Within r2SCAN shifted to the HSE06 gap, tetragonal Ac2TcO5 (actinium technetium oxide) in I4/m is found to have a computed offset of the absorption onset above the band gap of 0.05 eV, a direct-transition absorption onset at α = 10 × 10⁴ cm⁻¹ of 3.21 eV, an α_dir(589 nm) of 4.5 per μm and a η_max of an ideal 0.5 μm thick solar cell (direct transitions only) of 19.5 %. Within r2SCAN shifted to the HSE06 gap, tetragonal LiRuTeO6 in P42nm is found to have a computed offset of the absorption onset above the band gap of 0.29 eV, a direct-transition absorption onset at α = 10 × 10⁴ cm⁻¹ of 2.65 eV, an α_dir(589 nm) of 1.0 per μm and a η_max of an ideal 0.5 μm thick solar cell (direct transitions only) of 17.6 %. Within r2SCAN shifted to the HSE06 gap, orthorhombic Cd2PaNpO8 (cadmium protactinium neptunium oxide) in Cmmm is found to have a computed offset of the absorption onset above the band gap of 0.70 eV, a direct-transition absorption onset at α = 10 × 10⁴ cm⁻¹ of 3.80 eV, an α_dir(589 nm) of 0.00 per μm and a η_max of an ideal 0.5 μm thick solar cell (direct transitions only) of 4.3 %. Within r2SCAN+rVV10 shifted to the HSE06 gap, Ca2SnGeSe4 in P2/m is found to have a computed offset of the absorption onset above the band gap of 0.49 eV, a direct-transition absorption onset at α = 10 × 10⁴ cm⁻¹ of 2.58 eV, an α_dir(589 nm) of 2.0 per μm and a η_max of an ideal 0.5 μm thick solar cell (direct transitions only) of 20.2 %. Within r2SCAN+rVV10 shifted to the HSE06 gap, monoclinic ZrIBr in P21/m is found to have a computed offset of the absorption onset above the band gap of 0.14 eV, an α_dir(589 nm) of 13 per μm and a η_max of an ideal 0.5 μm thick solar cell (direct transitions only) of 17.6 %. Within r2SCAN+rVV10 shifted to the HSE06 gap, monoclinic Rb2CaUTe4 (rubidium calcium uranium telluride) in P2/m is found to have a computed offset of the absorption onset above the band gap of 0.37 eV, a direct-transition absorption onset at α = 10 × 10⁴ cm⁻¹ of 2.76 eV, an α_dir(589 nm) of 0.32 per μm and a η_max of an ideal 0.5 μm thick solar cell (direct transitions only) of 14.7 %. monoclinic C8H20Cl4MoO2 in P21/c was studied in r2SCAN+rVV10 shifted to the HSE06 gap, where its computed offset of the absorption onset above the band gap equals 0.02 eV, its direct-transition absorption onset at α = 10 × 10⁴ cm⁻¹ equals 3.96 eV, its α_dir(589 nm) equals 0.00 per μm and its η_max of an ideal 0.5 μm thick solar cell (direct transitions only) equals 6.3 %. In2GaPuBr6 in R3 was studied in r2SCAN+rVV10 shifted to the HSE06 gap, where its computed offset of the absorption onset above the band gap equals 0.23 eV, its direct-transition absorption onset at α = 10 × 10⁴ cm⁻¹ equals 4.80 eV, its α_dir(589 nm) equals 0.00 per μm and its η_max of an ideal 0.5 μm thick solar cell (direct transitions only) equals 4.7 %. Within r2SCAN+rVV10 shifted to the HSE06 gap, monoclinic KPI4 in C2 is found to have a computed offset of the absorption onset above the band gap of 0.09 eV, a direct-transition absorption onset at α = 10 × 10⁴ cm⁻¹ of 2.72 eV, an α_dir(589 nm) of 0.00 per μm and a η_max of an ideal 0.5 μm thick solar cell (direct transitions only) of 10.4 %. Ca2ZnPN in P21/m was studied in r2SCAN shifted to the HSE06 gap, where its computed offset of the absorption onset above the band gap equals 0.73 eV, its direct-transition absorption onset at α = 10 × 10⁴ cm⁻¹ equals 3.04 eV, its α_dir(589 nm) equals 0.00 per μm and its η_max of an ideal 0.5 μm thick solar cell (direct transitions only) equals 9.6 %. Within r2SCAN+rVV10 shifted to the HSE06 gap, chalcopyrite copper gallium telluride in I-42d is found to have a computed offset of the absorption onset above the band gap of 0.07 eV, a direct-transition absorption onset at α = 10 × 10⁴ cm⁻¹ of 2.17 eV, an α_dir(589 nm) of 7.5 per μm and a η_max of an ideal 0.5 μm thick solar cell (direct transitions only) of 30.7 %. Within r2SCAN shifted to the HSE06 gap + SOC, Bi2Cu2HfO4S2 in I4/mmm is found to have a computed offset of the absorption onset above the band gap of 0.43 eV, a direct-transition absorption onset at α = 10 × 10⁴ cm⁻¹ of 2.15 eV, an α_dir(589 nm) of 7.4 per μm and a η_max of an ideal 0.5 μm thick solar cell (direct transitions only) of 20.6 %. Within r2SCAN shifted to the HSE06 gap, orthorhombic Zn4MnSe4S in Imm2 is found to have a computed offset of the absorption onset above the band gap of 0.09 eV, a direct-transition absorption onset at α = 10 × 10⁴ cm⁻¹ of 3.80 eV, an α_dir(589 nm) of 0.00 per μm and a η_max of an ideal 0.5 μm thick solar cell (direct transitions only) of 7.6 %. rhombohedral K3Pm3ThSe8 (potassium promethium thorium selenide) in R-3m was studied in r2SCAN+rVV10 shifted to the HSE06 gap (remark: 4f levels left out), where its computed offset of the absorption onset above the band gap equals 0.40 eV, its direct-transition absorption onset at α = 10 × 10⁴ cm⁻¹ equals 3.35 eV, its α_dir(589 nm) equals 0.00 per μm and its η_max of an ideal 0.5 μm thick solar cell (direct transitions only) equals 3.1 %. Within r2SCAN shifted to the HSE06 gap + SOC, trigonal ThPo2 in P-3m1 is found to have a computed offset of the absorption onset above the band gap of 0.32 eV, a direct-transition absorption onset at α = 10 × 10⁴ cm⁻¹ of 1.54 eV, an α_dir(589 nm) of 30 per μm and a η_max of an ideal 0.5 μm thick solar cell (direct transitions only) of 21.8 %. triclinic C11H9ClN2O4 in P-1 was studied in r2SCAN+rVV10 shifted to the HSE06 gap, where its computed offset of the absorption onset above the band gap equals 0.05 eV, its direct-transition absorption onset at α = 10 × 10⁴ cm⁻¹ equals 2.41 eV, its α_dir(589 nm) equals 0.00 per μm and its η_max of an ideal 0.5 μm thick solar cell (direct transitions only) equals 17.7 %.